Calculated properties

monoclinic SrRu$_3$O$_9$ in P2$_1$/m / DFT (r2SCAN) / magnetic moment 0.0 μB per atom
monoclinic Mg$_4$FeO$_5$ in C2/m / r²SCAN+U / magnetic moment 0.0 μB per atom
KPtO2 in Cmcm / DFT (r2SCAN) / magnetic moment 0.0 μB per atom
tetragonal FeRh$_6$Pd in P4/mmm / DFT (r2SCAN) / magnetic moment 0.0 μB per atom
hexagonal Ti$_2$Co$_3$Ge in P6$_3$/mmc / DFT (r2SCAN) / magnetic moment 0.1 μB per atom
NiCu3 in R-3m / DFT (r2SCAN) / magnetic moment 0.0 μB per atom
cubic ScCo$_3$ in Pm$\bar{3}$m / DFT (r2SCAN) / magnetic moment 0.9 μB per atom
tetragonal Co$_4$Fe$_3$Ni in P$\bar{4}$m2, at 6 GPa / DFT (r2SCAN) / magnetic moment 2.0 μB per atom
monoclinic CrRh$_3$Ir$_2$ in P2$_1$/m / DFT (r2SCAN) / magnetic moment 0.2 μB per atom
monoclinic V$_2$InO$_6$ in C2/m, +0.75% biaxial strain parallel to (001) / DFT-PBEsol / magnetic moment 0.1 μB per atom
orthorhombic Ti$_3$NbZn$_4$ in Pmmm / DFT (r2SCAN) / magnetic moment 0.0 μB per atom
Sr2NiPd4Sb3 in P-4m2 / DFT (r2SCAN) / magnetic moment 0.0 μB per atom
orthorhombic Lu$_2$Se$_2$S in Immm / r²SCAN+rVV10 / magnetic moment 0.0 μB per atom